1. GePb₅C₂ [R3m]: PET-MAD-S 1.6 (machine-learned potential) volume of the conventional unit cell (hexagonal axes, Z = 3) 620.6 Å³
2. nickel monoaluminide (NiAl) [P3m1]: r2SCAN unit cell volume 74.72 Å³, number of formula units Z 3, volume per atom 12.45 Å³
3. Mn₂AlO₂F₃ [Cc]: r2SCAN+U volume of the unit cell (32 atoms) 349.1 Å³, volume per atom 10.91 Å³
4. 1H-CaAlSi: r2SCAN volume of the conventional unit cell (3 atoms) 66.99 Å³, volume per atom 22.33 Å³
5. Sr₂Ga₃Sn [P3m1]: r2SCAN cell volume (6 atoms) 163.3 Å³
6. B2 ScRu [Pm-3m]: LDA volume of the conventional unit cell (2 atoms) 31.02 Å³, volume per atom 15.51 Å³
7. Rb2CaMgAs2 [P-4m2]: AM05+SOC unit cell volume (6 atoms) 188.9 Å³
8. tetragonal silver gallium sulfide: r2SCAN unit-cell volume 343.8 Å³, number of atoms in the cell 16, volume per atom 21.49 Å³
9. Al₃BAs₄ [P3m1]: MACE-MPA-0 (machine-learned potential) unit cell volume 170.4 Å³, number of formula units Z 1
10. tin dioxide (SnO₂) [P4₂/nmc]: SCAN volume of the unit cell 67.46 Å³, number of atoms in the cell 6
11. CrSn₂O₆ [Pmn2₁]: r2SCAN+U+rVV10 unit cell volume (72 atoms) 800.6 Å³
12. In₄NSb₃ [R3m]: PET-OMAD-S (machine-learned potential) unit cell volume (hexagonal axes) 704.2 Å³, number of formula units Z 3
13. cerium hexaboride (CeB₆) [Pm3̄m]: r2SCAN unit cell volume (Z = 1) 70.49 Å³
14. TaTi2VO8 [Cm]: PET-OMat-S+D3(BJ) (machine-learned potential) cell volume V 303.0 Å³, number of formula units Z 2, volume per atom 12.62 Å³
15. IrRhZnAl [F4̄3m]: PBEsol conventional cell volume (Z = 4) 211.6 Å³
16. Ag5CuBi2 [Pmm2]: LDA unit cell volume 150.0 Å³, number of atoms in the cell 8